NbVCN [P-6m2, #187]
functional: PET-MAD-S 1.6 (machine-learned potential)
volume of the conventional unit cell (Z = 1): 46.85 Å³

Au7LuBa4F32 [P1, #1]
functional: r2SCAN meta-GGA
volume of the conventional unit cell: 730.0 Å³
number of formula units Z: 1

Sr5H2Si2O8 [P21/c, #14]
functional: HSE06 hybrid DFT
volume of the unit cell (Z = 2): 567.1 Å³
volume per atom: 16.68 Å³

Pt2Sc2SbAs [Pm, #6]
functional: r2SCAN meta-GGA
volume of the unit cell: 487.4 Å³
number of formula units Z: 4

AuPtNi3Sc [R3m, #160]
functional: DFT (PBEsol)
cell volume V (hexagonal axes): 246.9 Å³
number of atoms in the cell: 18

Ca4O(PO4)2 [P21]
functional: r2SCAN meta-GGA
cell volume V: 788.4 Å³
number of formula units Z: 4

AuNaTe [P63/mmc, #194]
functional: DFT (PBEsol)
cell volume V: 156.1 Å³
number of formula units Z: 2

RhLiAgNaH6 [F-43m, #216]
functional: vdW-DF3-opt1
conventional cell volume: 349.8 Å³
number of formula units Z: 4

HfRhPtZn [I-4m2]
functional: r2SCAN meta-GGA
volume of the unit cell (Z = 2): 124.3 Å³

Y3AuAl3Si2 [P-62m]
functional: r2SCAN meta-GGA
conventional cell volume: 177.8 Å³
number of formula units Z: 1
volume per atom: 19.76 Å³

GaPt2Mg [Fm-3m, #225]
functional: MS1
volume of the unit cell: 235.5 Å³
number of formula units Z: 4
volume per atom: 14.72 Å³

AgZnGaTe3 [Cm]
functional: HSE06+D3
unit cell volume: 344.2 Å³
number of atoms in the cell: 12

aluminium orthovanadate [C2221, #20]
functional: r2SCAN+U
cell volume: 476.6 Å³
number of formula units Z: 4

AlBAs2 [P-6m2, #187]
functional: DFT-LDA
unit cell volume: 219.3 Å³
number of formula units Z: 3

VCu2O5 [C2/m, #12]
functional: r2SCAN+U
unit cell volume: 415.0 Å³
number of formula units Z: 4
volume per atom: 12.97 Å³

Ta7Nb8C16Bi [P-1, #2]
functional: r2SCAN meta-GGA
cell volume V (32 atoms): 368.3 Å³

AlGa2As3 [P3m1, #156]
functional: r2SCAN meta-GGA
unit-cell volume (6 atoms): 136.9 Å³

Cu2HgPbS4 [I-42m]
functional: PET-MAD-S 1.6 (machine-learned potential)
unit cell volume (16 atoms): 355.1 Å³
volume per atom: 22.19 Å³

lithium metathioborate [I-42d, #122]
functional: DFT-LDA
volume of the conventional unit cell: 224.8 Å³
number of atoms in the cell: 16

TaSiC2 [P3m1, #156]
functional: DFT (PBEsol)
cell volume: 145.9 Å³
number of formula units Z: 3

HgPbBaO2Br2 [Cm, #8]
functional: DFT (PBEsol)
volume of the conventional unit cell: 339.5 Å³
number of atoms in the cell: 14
volume per atom: 24.25 Å³

lithium scandium oxide [I41/amd, #141]
functional: r2SCAN meta-GGA
volume of the conventional unit cell (Z = 4): 162.2 Å³

LaZnP [Cmcm]
functional: r2SCAN meta-GGA
conventional cell volume: 251.0 Å³
number of formula units Z: 4
volume per atom: 20.92 Å³

Hf2CN [P4/mmm, #123]
functional: DFT (PBEsol)
conventional cell volume (Z = 1): 47.04 Å³

HfAl2PbO6 [R32, #155]
functional: DFT (PBEsol)
volume of the conventional unit cell (hexagonal axes): 312.0 Å³
number of atoms in the cell: 30
volume per atom: 10.40 Å³

FeNi [C2/m, #12]
functional: DFT (PBE)
unit cell volume: 90.86 Å³
number of formula units Z: 4

In2SbAs [P-4m2, #115]
functional: CHGNet 0.3.0 (machine-learned potential)
volume of the unit cell (4 atoms): 131.1 Å³
volume per atom: 32.78 Å³

MoTa5 [P4/mmm, #123]
functional: DFT-LDA
unit cell volume: 100.7 Å³
number of atoms in the cell: 6
volume per atom: 16.78 Å³

ReMnBr2Cl4 [C2, #5]
functional: r2SCAN+U
unit cell volume (16 atoms): 438.6 Å³

spinel trizirconium tetranitride
functional: DFT (PBEsol)
conventional cell volume (56 atoms): 750.5 Å³

InMgCa [I4/mmm, #139]
functional: rMS-RPBEl
unit-cell volume: 351.7 Å³
number of formula units Z: 4
volume per atom: 29.31 Å³

HfTiNbVN4 [P2/m]
functional: PET-OMat-S (machine-learned potential)
unit cell volume (Z = 1): 83.55 Å³